Computed values

- rhombohedral uranium difluoride dioxide (R-3m, No. 166): r²SCAN+rVV10 with independent particles and HSE06's gap, at long wavelengths zero-frequency birefringence at the independent-particle level 0.303, static refractive index in the independent-particle approximation 1.68
- orthorhombic BaCdTe2 (Cmc21, No. 36): r²SCAN with independent particles and vdW-DF-cx's gap, at long wavelengths zero-frequency birefringence at the independent-particle level 0.091, static refractive index in the independent-particle approximation 2.92